Task: estimate the GGA-PBEsol result for O3-NaRhO2 (space group R-3m) (+3% biaxial strain in the (0001) plane).
Answer: strain perpendicular to the (0001) plane -2.585 %

Task: estimate the GGA-PBEsol result for wurtzite beryllium monoxide (space group P63mc, hexagonal) (biaxially strained by -1% in the (0001) plane).
Answer: strain perpendicular to the (0001) plane 0.380 %

Q: What does GGA-PBEsol give for hcp hafnium metal (space group P63/mmc, hexagonal) (biaxially strained by -1% in the (0001) plane)?
A: The strain perpendicular to the (0001) plane is 0.701 %.

Task: estimate the PBE+D3(BJ) result for cadmium dichloride (space group R-3m, rhombohedral) (biaxially strained by +1.2% in the (0001) plane).
Answer: strain perpendicular to the (0001) plane -1.197 %

Task: estimate the rev-vdW-DF2 result for Mo4S4SeTe3 (space group P3m1, trigonal) (biaxially strained by -0.5% in the (0001) plane).
Answer: strain perpendicular to the (0001) plane 0.210 %

Q: What does r2SCAN meta-GGA give for alpha-germanium(II) telluride (biaxially strained by +1.2% in the (0001) plane)?
A: The strain perpendicular to the (0001) plane is -1.220 %.

Q: What does GGA-PBEsol give for MgCdZn2O4 (space group P3m1, trigonal) (biaxially strained by +0.75% in the (0001) plane)?
A: The strain perpendicular to the (0001) plane is -0.776 %.

Task: estimate the GGA-PBEsol result for GeSi2 (space group P-3m1) (-2% biaxial strain in the (0001) plane).
Answer: strain perpendicular to the (0001) plane 0.886 %